| Formula | Symmetry | System | Theory | Remark | Cleavage energy [J/m²] |
|---|---|---|---|---|---|
| PbZrBr6 | P312 | sheet, 1 layer | r²SCAN+D3(BJ) | - | 0.15 |
| CdI2-type SnSe₂ | - | two-dimensional structure, 4 layers | PBE+D3(BJ) | - | 0.37 |
| Pt2SSe3 | Cm | sheet, 2 layers | rev-vdW-DF2 | - | 0.42 |
| InTe | No. 160 | two-dimensional structure, 3 layers | SevenNet-l3i5+D3(BJ) (machine-learned potential) | - | 0.28 |
| ordered Sb₂S₀.₅SeTe₁.₅ | No. 8 | two-dimensional structure, 1 layer | PET-MAD-S 1.6+D3(BJ) (machine-learned potential) | - | 0.33 |
| Sb2Te3 | R-3m | sheet, 1 layer | PBE+D3(BJ) | - | 0.47 |
| RuOCl₂ | No. 71 | two-dimensional structure, 3 layers | PBE+D3(BJ) | doubtful | 0.11 |
| SnCuO2 | P4mm | sheet, 1 layer | PBE+D3(BJ) | doubtful | 0.37 |
| BiSbSeTe₂ | No. 160 | two-dimensional structure, 2 layers | PBE+D3(BJ) | - | 0.47 |
| ZrTi₂SnS₈ | No. 6 | two-dimensional structure, 1 layer | PBE+D3(BJ) | - | 0.41 |
| MgAl₂S₄ | No. 166 | two-dimensional structure, 2 layers | SevenNet-0+D3(BJ) (machine-learned potential) | - | 0.29 |
| Sn₃SSe₅ | No. 8 | two-dimensional structure, 1 layer | PET-OMAD-S+D3(BJ) (machine-learned potential) | - | 0.57 |